First-principles data

Task: estimate the DFT-r2SCAN result for CoSn8 (space group P-62m).
Answer: C11 59.1 GPa, C12 48.3 GPa, C13 40.2 GPa, C33 78.2 GPa and C44 10.5 GPa

Task: estimate the DFT-r2SCAN result for TiAuB (space group Cmcm, No. 63).
Answer: C11 283 GPa, C12 162 GPa, C13 141 GPa, C22 263 GPa, C23 143 GPa and C33 362 GPa

Task: estimate the r2SCAN+U result for CoFe(PO₄)₂ (space group P2₁/m, No. 11).
Answer: C46 -2.9 GPa

Task: estimate the r2SCAN+rVV10 result for C₁₃H₈ClCuN₅O (space group P2₁/m, No. 11).
Answer: C11 22.5 GPa, C12 11.4 GPa, C13 13.6 GPa, C22 37.5 GPa, C23 19.5 GPa and C33 23.6 GPa

Q: What does DFT-r2SCAN give for YCoB₄ (space group I4/mmm, No. 139)?
A: The C11 is 455 GPa, the C12 is 82.5 GPa, the C13 is 68.3 GPa, the C33 is 477 GPa, the C44 is 137 GPa and the C66 is 146 GPa.

Q: What does DFT-r2SCAN give for Cr2RuSe4 (space group P-1)?
A: The C44 is 15.0 GPa, the C55 is 16.3 GPa, the C66 is 20.1 GPa, the C14 is 4.9 GPa, the C15 is -2.7 GPa and the C16 is -1.7 GPa.

Task: estimate the DFT-r2SCAN result for Au₆ZnBi (space group P4/mmm, No. 123) (remark: elastically unstable).
Answer: C11 120 GPa, C12 135 GPa, C13 111 GPa, C33 109 GPa, C44 -12.1 GPa and C66 21.3 GPa

Q: What does DFT-r2SCAN give for SrY2AgAu2In3 (space group Amm2)?
A: The C11 is 84.7 GPa, the C12 is 62.4 GPa, the C13 is 61.0 GPa, the C22 is 117 GPa, the C23 is 44.8 GPa and the C33 is 117 GPa.

Task: estimate the DFT-r2SCAN result for CuGa₅ (space group I4/mcm, No. 140).
Answer: C11 117 GPa, C12 38.5 GPa, C13 59.1 GPa, C33 142 GPa, C44 19.6 GPa and C66 25.2 GPa

Task: estimate the DFT-r2SCAN result for La2RhIrGa4 (space group Amm2) (remark: elastically unstable).
Answer: C44 -1.0 GPa, C55 38.1 GPa and C66 67.3 GPa

Task: estimate the r2SCAN+U result for LaBi₃Mn₈O₂₀ (space group Pm, No. 6).
Answer: C11 166 GPa, C12 94.7 GPa, C13 107 GPa, C22 286 GPa, C23 121 GPa and C33 315 GPa

Q: What does r2SCAN+U give for LiLa₄NiO₈ (space group Cmmm, No. 65)?
A: The C44 is 82.5 GPa, the C55 is 101 GPa and the C66 is 83.1 GPa.

Task: estimate the DFT-r2SCAN result for MgTa₅Ir₆ (space group Immm, No. 71).
Answer: C44 163 GPa, C55 169 GPa and C66 132 GPa

Q: What does DFT-r2SCAN give for BaAuInGe₂ (space group I4mm, No. 107)?
A: The C11 is 95.3 GPa, the C12 is 48.1 GPa, the C13 is 46.0 GPa, the C33 is 95.3 GPa, the C44 is 35.5 GPa and the C66 is 25.8 GPa.

Q: What does DFT-r2SCAN give for orthorhombic perovskite PrRhO₃?
A: The C44 is 48.5 GPa, the C55 is 115 GPa and the C66 is 78.1 GPa.

Task: estimate the r2SCAN+rVV10 result for BiAuS₂ (space group Cm, No. 8).
Answer: C11 42.3 GPa, C12 20.5 GPa, C13 12.7 GPa, C22 92.6 GPa, C23 27.9 GPa and C33 38.4 GPa

Q: What does DFT-r2SCAN give for Y₂ZnGe (space group P2₁/m, No. 11)?
A: The C11 is 144 GPa, the C12 is 36.8 GPa, the C13 is 48.4 GPa, the C22 is 145 GPa, the C23 is 49.4 GPa and the C33 is 115 GPa.

Task: estimate the r2SCAN+U result for WP₂O₇ (space group P2₁, No. 4).
Answer: C11 150 GPa, C12 50.8 GPa, C13 51.2 GPa, C22 114 GPa, C23 78.4 GPa and C33 94.4 GPa

Q: What does DFT-r2SCAN give for Ta2Ni2Ir (space group P4/mbm)?
A: The C11 is 453 GPa, the C12 is 181 GPa, the C13 is 195 GPa, the C33 is 412 GPa, the C44 is 139 GPa and the C66 is 147 GPa.

Q: What does r2SCAN+U give for NiMnO2(OH) (space group Cmc21)?
A: The C11 is 337 GPa, the C12 is 86.6 GPa, the C13 is 79.9 GPa, the C22 is 281 GPa, the C23 is 94.3 GPa and the C33 is 201 GPa.

Q: What does DFT-r2SCAN give for MgAu₃In (space group Cm, No. 8)?
A: The C44 is 44.9 GPa, the C55 is 26.6 GPa, the C66 is 34.8 GPa, the C15 is -11.8 GPa, the C25 is -4.3 GPa and the C35 is -16.2 GPa.

Task: estimate the DFT-r2SCAN result for Bi₆TiO₈(PO₄)₂ (space group C2, No. 5).
Answer: C44 35.5 GPa, C55 41.7 GPa, C66 25.7 GPa, C15 13.6 GPa, C25 3.4 GPa and C35 12.0 GPa

Task: estimate the DFT-r2SCAN result for NbNi₃Pd₂ (space group Cmmm, No. 65).
Answer: C44 105 GPa, C55 122 GPa and C66 93.2 GPa

Task: estimate the DFT-r2SCAN result for CsRbCO3 (space group C2/c).
Answer: C46 -1.5 GPa

Q: What does DFT-r2SCAN give for La₂AgAl₇ (space group P4mm, No. 99)?
A: The C11 is 124 GPa, the C12 is 44.5 GPa, the C13 is 57.1 GPa, the C33 is 134 GPa, the C44 is 53.9 GPa and the C66 is 50.8 GPa.

Q: What does r2SCAN+U give for Ag₄FeF₈ (space group C2/m, No. 12)?
A: The C11 is 71.9 GPa, the C12 is 39.6 GPa, the C13 is 30.5 GPa, the C22 is 44.4 GPa, the C23 is 28.2 GPa and the C33 is 42.0 GPa.

Task: estimate the DFT-r2SCAN result for Zr₈C₂N₃ (space group C2/m, No. 12).
Answer: C11 313 GPa, C12 101 GPa, C13 108 GPa, C22 341 GPa, C23 123 GPa and C33 317 GPa

Task: estimate the DFT-r2SCAN result for LaRuAsO (space group P4/nmm).
Answer: C11 201 GPa, C12 87.0 GPa, C13 71.6 GPa, C33 118 GPa, C44 40.9 GPa and C66 88.4 GPa

Task: estimate the DFT-r2SCAN result for LiTaO2 (space group P63/mmc).
Answer: C11 491 GPa, C12 124 GPa, C13 44.5 GPa, C33 267 GPa and C44 66.8 GPa

Q: What does r2SCAN+U give for TlMnF₄·H₂O (space group C2/c, No. 15)?
A: The C44 is 7.1 GPa, the C55 is 17.3 GPa, the C66 is 15.8 GPa, the C15 is 16.4 GPa, the C25 is 1.3 GPa and the C35 is 8.4 GPa.

Task: estimate the DFT-r2SCAN result for Nb₅Cu₄Si₄ (space group I4/m, No. 87).
Answer: C16 3.0 GPa

Q: What does DFT-r2SCAN give for Ti5MoN6 (space group C2/m)?
A: The C44 is 218 GPa, the C55 is 215 GPa, the C66 is 174 GPa, the C15 is -48.2 GPa, the C25 is 43.5 GPa and the C35 is 0.4 GPa.